First-principles data

Crystal	Symmetry	Method	Result
AgMg2GaS4	I-42m	HSE06	cell volume 355.7 Å³; number of formula units Z 2
Ba2BiInSe5	Cmc21	r²SCAN+rVV10	unit cell volume (36 atoms) 1093 Å³